First-principles data

With r²SCAN, we obtain for PbFePtO6 (#147) a Néel transition temperature of 57 K, a mean-field critical temperature of 75 K, a Curie–Weiss θ of -75 K, a magnon bandwidth W of 13 meV, a maximum magnon propagation speed of 8.8 km s⁻¹ and a lowest magnon propagation speed of 4.9 km s⁻¹.
With r²SCAN, we obtain for Co2WGa (#123) (remark: The state that began with all its spins parallel has lost its moments, and lies 71 meV per spin above this order in r2SCAN, which is far less than parallel spins do in the model. So its spins don't follow the model, and none of these values can be relied on) a Néel transition temperature of 371 K, a mean-field critical temperature of 609 K, a Curie–Weiss θ of -852 K and a magnon bandwidth W of 356 meV.